Simulation summary

ordered Ga0.6Al0.4As0.8Sb0.2 (Imm2, no. 44) was studied in PBEsol, where its E_f equals -0.29 eV per atom. Sc3PtZn2 (P-3m1) was studied in r²SCAN, where its critical temperature for superconductivity with Coulomb parameter μ* = 0.10 equals 1.6 K and its critical temperature for superconductivity with Coulomb parameter μ* = 0.16 equals 0.55 K. Within r2SCAN0, CaCl2-type calcium bromide (Pnnm, no. 58) is found to have an E_f of -2.40 eV per atom. Experimentally, it has a formation enthalpy of -682.8 kJ/mol. Within r²SCAN, CaIrSn5 (P4/mmm) is found to have an E_f of -0.27 eV per atom.